{"formula": "TiV2WN2 (titanium vanadium tungsten nitride)", "sg": "Imm2", "xc": "r2SCAN+SOC", "volume of the conventional unit cell (Z = 2) [Å³]": 137.3, "volume per atom [Å³]": 11.44}
{"formula": "Li3Cl2Br", "sg": "Immm", "xc": "DFT-LDA", "volume of the conventional unit cell (12 atoms) [Å³]": 201.4}
{"formula": "LaYTa2O8 (lanthanum yttrium tantalum oxide)", "sg": "P2", "xc": "MACE-MPA-0 (machine-learned potential)", "volume of the conventional unit cell (12 atoms) [Å³]": 161.2}
{"formula": "Hg2SnSe4", "sg": "C2", "xc": "GGA-PBE", "volume of the conventional unit cell [Å³]": 421.3, "number of formula units Z": 2}
{"formula": "CaNiPN", "sg": "P4/nmm", "xc": "r²SCAN", "volume of the conventional unit cell (8 atoms) [Å³]": 107.5, "volume per atom [Å³]": 13.44}
{"formula": "AgCd2InS4 (silver cadmium indium sulfide)", "sg": "I-42m", "xc": "r2SCAN+D3(BJ)", "volume of the conventional unit cell [Å³]": 393.9, "number of formula units Z": 2}
{"formula": "TaFeN4 (tantalum iron nitride)", "sg": "P21212", "xc": "HSEsol", "volume of the conventional unit cell (Z = 2) [Å³]": 104.5}
{"formula": "SrCrSnAs2 (strontium chromium tin arsenide)", "sg": "C2/m", "xc": "r²SCAN", "volume of the conventional unit cell (Z = 8) [Å³]": 1033, "volume per atom [Å³]": 25.82}
{"formula": "tetragonal thallium indium ditelluride", "xc": "r2SCAN+rVV10", "volume of the conventional unit cell (Z = 4) [Å³]": 527.4, "volume per atom [Å³]": 32.96}
{"formula": "C3Sb4", "sg": "P321", "xc": "r2SCAN+rVV10", "volume of the conventional unit cell (70 atoms) [Å³]": 1502, "volume per atom [Å³]": 21.46}
{"formula": "ScNiZn", "sg": "Cmcm", "xc": "r²SCAN", "volume of the conventional unit cell (Z = 4) [Å³]": 183.1, "volume per atom [Å³]": 15.26}
{"formula": "HfNbSiN", "sg": "R3m", "xc": "GAM", "remark": "doubtful: it relaxed to a cell whose proportions differ from the given one's by over 8%", "volume of the conventional unit cell (hexagonal axes, Z = 3) [Å³]": 165.9}
{"formula": "HfAu", "sg": "P4/nmm", "xc": "GGA-PBE", "volume of the conventional unit cell [Å³]": 78.64, "number of formula units Z": 2}
{"formula": "Ga3AlN4", "sg": "P-43m", "xc": "HSE", "volume of the conventional unit cell [Å³]": 88.96, "number of atoms in the cell": 8}
{"formula": "Y3Au3BiSb3 (yttrium gold bismuth antimonide)", "sg": "R3c", "xc": "r2SCAN+rVV10", "volume of the conventional unit cell (hexagonal axes) [Å³]": 1461, "number of formula units Z": 6}
{"formula": "MgZnGe2O6", "sg": "R3", "xc": "GGA-PBE", "volume of the conventional unit cell (hexagonal axes) [Å³]": 306.5, "number of atoms in the cell": 30, "volume per atom [Å³]": 10.22}
{"formula": "C15 TaV2", "sg": "Fd-3m", "xc": "DFT-LDA", "volume of the conventional unit cell (Z = 8) [Å³]": 341.7, "volume per atom [Å³]": 14.24}
{"formula": "Hf-Zr-Pb compound Hf2ZrPb3", "sg": "Cmmm", "xc": "GGA-PBEsol", "volume of the conventional unit cell [Å³]": 276.0, "number of formula units Z": 2}
{"formula": "Ti-Zr-Co compound Ti2ZrCo3", "sg": "P4/mmm", "xc": "MACE-MPA-0 (machine-learned potential)", "volume of the conventional unit cell [Å³]": 84.79, "number of atoms in the cell": 6, "volume per atom [Å³]": 14.13}
{"formula": "orthorhombic copper(II) selenide", "xc": "r²SCAN", "volume of the conventional unit cell [Å³]": 472.1, "number of formula units Z": 12}
{"formula": "RbLi2ScSb2 (rubidium lithium scandium antimonide)", "sg": "P-3m1", "xc": "HSE", "volume of the conventional unit cell [Å³]": 162.2, "number of formula units Z": 1}
{"formula": "Y-Sc-Fe compound YScFe4", "sg": "F-43m", "xc": "r²SCAN", "volume of the conventional unit cell (Z = 4) [Å³]": 374.9}
{"formula": "CsPaF6 (cesium protactinium fluoride)", "sg": "P63/mmc", "xc": "r²SCAN", "volume of the conventional unit cell (Z = 2) [Å³]": 532.2}
{"formula": "Re2BeB (rhenium beryllium boride)", "sg": "P3m1", "xc": "r²SCAN", "volume of the conventional unit cell [Å³]": 44.24, "number of atoms in the cell": 4}
{"formula": "Sr4Cd3Ga", "sg": "Pmm2", "xc": "PET-MAD-S 1.6 (machine-learned potential)", "volume of the conventional unit cell (8 atoms) [Å³]": 276.2}
{"formula": "NaAsF6", "sg": "R-3", "xc": "CHGNet 0.3.0 (machine-learned potential)", "volume of the conventional unit cell (hexagonal axes) [Å³]": 353.1, "number of formula units Z": 3}
{"formula": "HfZr5C6 (hafnium zirconium carbide)", "sg": "P6/mmm", "xc": "r²SCAN", "volume of the conventional unit cell (Z = 1) [Å³]": 163.1}
{"formula": "scheelite-type ScVO4", "sg": "I41/a", "xc": "HSE", "volume of the conventional unit cell [Å³]": 249.1, "number of atoms in the cell": 24}
{"formula": "D019 MoIr3", "xc": "r²SCAN", "volume of the conventional unit cell [Å³]": 115.6, "number of formula units Z": 2}
{"formula": "carbon dioxide (CO2)", "sg": "P42/mnm", "xc": "HSE06+D3", "volume of the conventional unit cell [Å³]": 90.66, "number of formula units Z": 2}
{"formula": "Ta36AuSi17C18", "sg": "P-6m2", "xc": "r²SCAN", "volume of the conventional unit cell (72 atoms) [Å³]": 990.0}
{"formula": "Nb3Pt3SnGeSi2", "sg": "Pm", "xc": "GGA-PBEsol", "volume of the conventional unit cell [Å³]": 169.5, "number of atoms in the cell": 10}